DFT results

Within DFT-r2SCAN, hexagonal Mg₄Rh₂GaSi in P-6m2, no. 187 is found to have a C_abs/V of a small sphere in water (400–700 nm) of 19 μm²/μm³ and a C_abs/V of a small sphere in water (700–1350 nm) of 4.7 μm²/μm³.
Within DFT-r2SCAN, TaNi4Ag in F-43m is found to have a C_abs/V of a small sphere in water (400–700 nm) of 13 μm²/μm³ and a C_abs/V of a small sphere in water (700–1350 nm) of 3.5 μm²/μm³.
monoclinic NiCuGa in Cm, no. 8 was studied in DFT-r2SCAN, where its C_abs/V of a small sphere in water (400–700 nm) equals 22 μm²/μm³ and its C_abs/V of a small sphere in water (700–1350 nm) equals 6.2 μm²/μm³.
Within r2SCAN+rVV10, β-Po is found to have a C_abs/V of a small sphere in water (400–700 nm) of 1.4 μm²/μm³ and a C_abs/V of a small sphere in water (700–1350 nm) of 0.21 μm²/μm³.